Computed values

* KNaTeBr6 (P312), neutral K interstitial, 27-atom cell: DD-RSH-CAM calculated largest energy gap near the Fermi level 2.014 eV, net spin magnetization integrated over the cell 1 μ_B, maximum spin magnetic moment on a single atom 0.183 μ_B
* InOSe2Y (P4/nmm): OFR2 calculated band gap Eg 0.93 eV
* InO6RuSr2 (P21/c), at 300 K: r²SCAN phonon thermal conductivity (κph) 3.6 W/mK, κL (isotopically pure) 3.6 W/mK, lattice contribution to the thermal conductivity with 100 nm grains 2.7 W/mK, phonon thermal diffusivity Dph 1.4 mm²/s, ρc_v 2.59 MJ/(m³ K), heat-capacity-weighted mean anharmonic linewidth relative to frequency (%) 2.9
* (10-11) Ge2Mn3 surface (R-3m): r²SCAN E_vac − EF 4.30 eV
* Pt8RuV2 (C2/m): r²SCAN μ_V 1.25 μ_B, μ_Ru -1.31 μ_B
* AgBiMgSr (F-43m): r²SCAN (remark: without LO-TO splitting) highest Γ-point phonon frequency 137 cm-1
* S2Se2Te3Zn7 (R3m): GGA-PBEsol electron effective mass 0.09 mₑ
* La6Rh3Cu (P21/m): r²SCAN EFG tensor eigenvalue Vzz for Cu -1.98 ×10²¹ V/m², EFG asymmetry parameter η at the Cu site 0.50, magnitude of CQ(Cu) 10.5 MHz, highest Cu NQR frequency 5.47 MHz
* TiH2 on AlN(000-1): r²SCAN interfacial energy γ 1.84 J m-2
* CMgN2 (R-3m), -3% uniaxial strain along [0001], other dimensions held: GW (G0W0 from PBE) calculated min. direct gap 6.471 eV
* SrYMnS4 (P-1): r²SCAN average spin moment ms per Mn site including the moments it induces 3.95 μ_B
* Fe5SiB2 (I4/mcm), at 600 K: r²SCAN (remark: metallic, and in good metals electrons carry most of the heat; by PBEsol, their part is 11 W/(m K) at 300 K; the lattice part leaves out scattering by electrons, so may be too high) phononic part of the thermal conductivity for heat flow along the crystallographic a axis 7.2 W/mK, κ_lat (b axis) 7.2 W/mK, lattice thermal conductivity κl in the c direction 7.3 W/mK